DFT results

optB88-vdW gives tetragonal YZn$_5$Sb (yttrium zinc antimonide) (space group P4/mmm) a density of states within about 0.2 eV of the Fermi level of 0.471 states/eV per atom.
hybrid DFT (HSE06) gives a nearest-neighbor Al$_{Ga}$–Ga$_{i}$ pair in beta-Ga$_2$O$_3$ (space group C2/m) a binding energy (positive if they attract) (Al_Ga(0) + Ga_i(+3) → Al_Ga–Ga_i(+3)) of 0.11 eV and a binding energy (positive if they attract) (Al_Ga(0) + Ga_i(+1) → Al_Ga–Ga_i(+1)) of -0.02 eV.
DFT (LDA) gives tetragonal intermetallic Al$_2$Sc$_2$Zr (space group I4/mmm) a density of states within about 0.2 eV of the Fermi level of 0.963 states/eV per atom.
r2SCAN+rVV10 predicts that FeAsS4 (space group C2/m) (remark: not the ground state) has a mean distance from the Fe site to its 6 nearest neighbours of 2.283 Å.
DFT (r2SCAN) predicts that Ba4Zn2Si21 (space group Ama2) has an electrons per atom (filled shells, Ba 5p) of 6.0, a band centre from the Fermi level (filled shells, Ba 5p) of -14.68 eV, an electrons per atom (filled shells, Zn 3d) of 9.9, a band centre from the Fermi level (filled shells, Zn 3d) of -8.02 eV, an electrons per atom (filled shells, Si 3p) of 3.0 and a band centre from the Fermi level (filled shells, Si 3p) of -4.41 eV.
r2SCAN+rVV10 shifted to the HSE06 gap gives triclinic C$_7$H$_8$Br$_2$ (space group P$\bar{1}$) a refractive index at 589 nm (at 48° from c) of 1.81, a refractive index at 589 nm (at 33° from b) of 1.83 and a refractive index at 589 nm (at 43° from c) of 2.66.
DFT (r2SCAN) gives PdGa2O3 (space group P-1) a density of 7.07 g/cm³, an energy above competing phases of 86 meV/atom, a cohesive energy of 4.70 eV/atom and a states at Fermi level of 0.16 per eV per atom.
DFT (r2SCAN) gives Th2Mn3Al (space group R-3m) a shear modulus of 46 GPa and a Young's modulus of 111 GPa.
DFT (r2SCAN) gives rhombohedral Li$_4$NdHo$_3$Se$_8$ (lithium neodymium holmium selenide) (space group R$\bar{3}$m) an electron effective mass of 0.49 electron masses.
DFT (r2SCAN) predicts that orthorhombic Nb$_3$Ni$_4$Ge$_4$ (niobium nickel germanide) (space group Immm) has an electrons per atom (filled shells, Ge 4p) of 3.0 and a band centre from the Fermi level (filled shells, Ge 4p) of -4.23 eV.
hybrid DFT (HSE06) predicts that orthorhombic LaO$_4$Ta has a formation energy of -3.36 eV per atom.
DFT (PBEsol) gives monoclinic ordered Al$_{0.25}$Ga$_{0.75}$P$_{0.5}$Sb$_{0.5}$ (space group C2) ((100) plane strained biaxially by -3%) (remark: without LO-TO splitting) a highest zone-center phonon of 438 cm⁻¹.